Computed values

| Formula | Space group | Case | Method | Remark | Result |
|---|---|---|---|---|---|
| LiMnCrF6 | P-31c | - | r²SCAN+U shifted to the HSE06 gap | - | static index of refraction (electronic only) 1.52; electronic part of the relative permittivity (εel) 2.30; refractive index at 589 nm 1.53; long-wavelength birefringence 0.040; birefringence Δn at 589 nm 0.042; constringence 63 |
| AlCaNaF6 | P321 | - | r²SCAN | signs depend on the cell's orientation | EO coefficient r11 -1.18 pm/V; EO coefficient r41 -0.11 pm/V |
| AuRu5 | P4/mmm | - | PET-OMat-S (machine-learned potential) | - | lowest optical phonon frequency at Γ (imaginary shown as negative) 75.99 cm⁻¹ |
| PdRh2Al3 | P-3m1 | - | DFT-LDA | - | computed band gap 0.00 eV |
| Al10WMo | P321 | 2/2 SL | PET-OMat-S (machine-learned potential) | - | heat of formation -0.19 eV atom⁻¹ |
| CuS2 (copper disulfide) | R-3m | S_Cu× center, Cu-rich environment, 24 atoms per supercell | HSE | doubtful: it includes the strain energy of another functional's geometry | energy of formation 2.96 eV |
| Ag2Ni3Rh | Amm2 | - | PBEsol+DMFT | - | highest long-lived on-site d-electron moment in the paramagnetic (PM) phase 0.505 μB; largest equal-time local magnetic moment of any d shell 1.202 μB; quasi-particle mass in units of the bare band mass 2.511 |
| TaV2N3 | R32 | - | PET-OMAD-S (machine-learned potential) | - | Hill-averaged shear modulus GH 222.9 GPa; isotropic Young's modulus in the Voigt–Reuss–Hill (VRH) scheme 539.7 GPa; C11 571.5 GPa; C12 156.8 GPa; C13 146.6 GPa; C33 773.8 GPa |